Calculated properties

Sc3Ir2Pt in P4/mmm was studied in r2SCAN meta-GGA, where its width of hyperbolic range equals 0.00 eV and its mean interband ε2 from 800 to 2500 nm equals 43. La2Pt2GeAs in P-6m2 was studied in r2SCAN meta-GGA, where its width of hyperbolic range equals 0.00 eV and its mean interband ε2 from 800 to 2500 nm equals 29. Sr₃Mg₂Zn₄ in C2/m, monoclinic was studied in r2SCAN meta-GGA, where its width of hyperbolic range equals 0.00 eV and its mean interband ε2 from 800 to 2500 nm equals 42. Sr₂Ir₃CuSn₄ in P4̄m2, tetragonal was studied in r2SCAN meta-GGA, where its width of hyperbolic range equals 0.00 eV and its mean interband ε2 from 800 to 2500 nm equals 41. Ca₂RhSn₈ in P4/mmm, tetragonal was studied in r2SCAN meta-GGA, where its width of hyperbolic range equals 0.00 eV and its mean interband ε2 from 800 to 2500 nm equals 82. Within r2SCAN meta-GGA, La2Ni4CuGa3 in P-4m2 is found to have a width of hyperbolic range of 0.00 eV and a mean interband ε2 from 800 to 2500 nm of 36. Sr₃Ag₂Al₇ in R3̄m, rhombohedral was studied in r2SCAN meta-GGA, where its width of hyperbolic range equals 0.00 eV and its mean interband ε2 from 800 to 2500 nm equals 36. Mg₂BiN in R3̄m, rhombohedral was studied in r2SCAN meta-GGA, where its width of hyperbolic range equals 1.77 eV and its mean interband ε2 from 800 to 2500 nm equals 1.5. Within r²SCAN+rVV10, ZrTaS4 in C2/m is found to have a width of hyperbolic range of 0.75 eV and a mean interband ε2 from 800 to 2500 nm of 1.3. Sc₅Mg₂Rh₂Pd in P4/mbm, tetragonal was studied in r2SCAN meta-GGA, where its width of hyperbolic range equals 0.00 eV and its mean interband ε2 from 800 to 2500 nm equals 37. Within r2SCAN meta-GGA, MgAgGa₂ in C2/c, monoclinic is found to have a width of hyperbolic range of 0.00 eV and a mean interband ε2 from 800 to 2500 nm of 68. Within r2SCAN meta-GGA, SrAu₈Bi₃ in R3m, rhombohedral is found to have a width of hyperbolic range of 0.00 eV and a mean interband ε2 from 800 to 2500 nm of 41. Ir₂AuGa₂ in P4/mbm, tetragonal was studied in r2SCAN meta-GGA, where its width of hyperbolic range equals 0.00 eV and its mean interband ε2 from 800 to 2500 nm equals 37. Ti₃WRh₂ in P4/mmm, tetragonal was studied in r2SCAN meta-GGA, where its width of hyperbolic range equals 0.00 eV and its mean interband ε2 from 800 to 2500 nm equals 49. NdNiSb₂ in P4/nmm, tetragonal was studied in r2SCAN meta-GGA, where its width of hyperbolic range equals 0.00 eV and its mean interband ε2 from 800 to 2500 nm equals 38. Sr₂Pd₄In₅ in Fmmm, orthorhombic was studied in r2SCAN meta-GGA, where its width of hyperbolic range equals 0.00 eV and its mean interband ε2 from 800 to 2500 nm equals 31.